Calculated properties

ordered ZnSnSb1.5P0.5 (space group #5) / Boltzmann equation in r2SCAN+rVV10 / relative coherence contribution to the lattice thermal conductivity at 300 K (BTE, r2SCAN) 0.58 % / r2SCAN Boltzmann-transport lattice thermal conductivity anisotropy (highest/lowest direction) at 300 K 1.08 / lowest principal lattice thermal conductivity at 300 K from the phonon Boltzmann equation with r2SCAN force constants 10.17 W m-1 K-1 / r2SCAN BTE mode-averaged phonon linewidth normalized by frequency at 300 K 0.79 % / average lattice thermal conductivity at 300 K (r2SCAN+rVV10) 10.54 W m-1 K-1
monoclinic Y2MoO6 / Boltzmann equation in r2SCAN / relative coherence contribution to the lattice thermal conductivity at 300 K (BTE, r2SCAN) 21.12 % / r2SCAN Boltzmann-transport lattice thermal conductivity anisotropy (highest/lowest direction) at 300 K 1.44 / lattice thermal conductivity along the least conductive direction at 300 K (r2SCAN) 2.54 W m-1 K-1 / r2SCAN BTE mode-averaged phonon linewidth normalized by frequency at 300 K 2.38 % / BTE-calculated mean phonon thermal conductivity κph at 300 K using the r²SCAN functional 3.00 W m-1 K-1